According to BEEF-vdW, Ni10Pd5In5N3 (P4/mmm) (compare: mixture) has a formation energy in BEEF-vdW of -0.138 eV per atom, a spread of the formation energy over BEEF-vdW's ensemble of 0.076 eV per atom, a spread of the energy above the mixture of its competing phases of 29 meV per atom and a share of the ensemble in which it lies below the mixture of its competing phases of 2 %.